Computed values

Sc₂Zr₅Al (Amm2) by DFT (r2SCAN) → energy above the convex hull 83 meV per atom, cohesion energy 5.09 eV/atom, density of states at the Fermi level 1.00 per eV per atom, band value of the electronic specific heat coefficient 18.80 mJ/(mol K²), theoretical density 5.26 g/cc
SrMgZnGe₂ (I4̄m2) by DFT (r2SCAN) → energy above the convex hull 16 meV per atom, cohesion energy 3.02 eV/atom, density of states at the Fermi level 0.23 per eV per atom, band value of the electronic specific heat coefficient 2.70 mJ/(mol K²), theoretical density 4.94 g/cc
SrBi(CO₃)₂ (C2/c) by DFT (r2SCAN) → energy above the convex hull 87 meV per atom, cohesion energy 5.46 eV/atom, density of states at the Fermi level 0.02 per eV per atom, band value of the electronic specific heat coefficient 0.5 mJ/(mol K²), theoretical density 5.14 g/cc, formation enthalpy with spin-orbit coupling -1.799 eV/atom
LaNi₄Ag (F4̄3m) by DFT (r2SCAN) → energy above the convex hull 89 meV per atom, cohesion energy 4.37 eV/atom, density of states at the Fermi level 0.64 per eV per atom, band value of the electronic specific heat coefficient 9.06 mJ/(mol K²), theoretical density 9.01 g/cc